Calculated properties

Q: What does r2SCAN give for Y₆As₅F [C2/m, monoclinic]?
A: The electronic DOS at the Fermi energy is 0.29 per eV per atom.

Task: estimate the r2SCAN result for gallium monoxide (GaO) [P4₁2₁2, tetragonal].
Answer: C11 113 GPa, C12 89.2 GPa, C13 81.2 GPa, C33 213 GPa, C44 44.5 GPa and C66 62.9 GPa

Task: estimate the r2SCAN result for SnGeSe₄ [P4̄2c, tetragonal].
Answer: frequency of the lowest Γ-point optical mode (negative values denote imaginary frequencies) 51.11 1/cm

Q: What does r2SCAN give for Fe₄Ir₂InSi [P4̄m2, tetragonal]?
A: The electronic DOS at the Fermi energy is 0.54 per eV per atom.

Q: What does r2SCAN give for potassium tetraborate (K₂B₄O₇) [P1̄, triclinic]?
A: The bulk modulus B0 is 48 GPa.

Q: What does PBEsol give for MgCd7SSe7 [P3m1]?
A: The volume per atom is 27.4 Å³/atom.

Task: estimate the r2SCAN+U result for Ca₆MoO₈ [Fm3̄m, cubic].
Answer: net spin moment 0.00 μB per atom

Task: estimate the r2SCAN result for Ba₂Gd(CO₃)₂F₃ [Pbcn, orthorhombic].
Answer: rms displacement of F along the a axis at 298 K 0.118 Å, rms displacement u_rms of F along [010] at T = 298 K 0.109 Å and F c-axis RMS displacement at 298 K 0.105 Å

Task: estimate the r2SCAN result for Ba₃B₆O₁₁(OH)₂ [Pc, monoclinic] (T/K = 300).
Answer: phonon frequency at which cumulative κ_lat reaches 50% of the total 54 1/cm and phonon frequency at which cumulative κ_lat reaches 90% of the total 622 1/cm

Task: estimate the r2SCAN+rVV10 result for Y4GeSbTe2 [P2/m].
Answer: mean energy of the filled antimony 5s states measured from the Fermi level -9.88 eV, occupation n_5p per Sb atom 3.9, mean energy of the filled antimony 5p states measured from the Fermi level -2.91 eV, occupation n_5s per Te atom 1.6, mean energy of the filled tellurium 5s states measured from the Fermi level -12.42 eV and occupation n_5p per Te atom 4.6

Task: estimate the r2SCAN result for SrGdFe₄C₄ [P4/mmm, tetragonal].
Answer: site-projected magnetic moment of Gd 7.05 μ_B

Task: estimate the mBJ result for BaMgAg2V2O8 [P-3] (+2.25% uniaxial strain along [1-100]).
Answer: computed Eg (direct) 3.179 eV

Task: estimate the r2SCAN+U result for Li₂Mn₂(SO₄)₃ [Pbcn, orthorhombic].
Answer: bulk modulus B0 72 GPa

Q: What does r2SCAN+SOC give for holes in La3AsS6 [Cmc21]?
A: The Seebeck coefficient at 900 K and a carrier concentration of 1e+18 cm⁻³ is 724 μV K⁻¹, the Seebeck coefficient at 900 K and a carrier concentration of 1e+19 cm⁻³ is 526 μV K⁻¹, the Seebeck coefficient at 900 K and a carrier concentration of 1e+20 cm⁻³ is 327 μV K⁻¹ and the Seebeck coefficient at 900 K and a carrier concentration of 1e+21 cm⁻³ is 130 μV K⁻¹.

Q: What does PBEsol give for MnPd₇ [Fm3̄m, cubic] (fixed MnFe₇ cell)?
A: The frequency of the lowest Γ-point optical mode (negative values denote imaginary frequencies) is 146.6 1/cm.

Task: estimate the PBEsol result for cubic zirconium dioxide.
Answer: ΔE relative to Pca21 29.64 meV per atom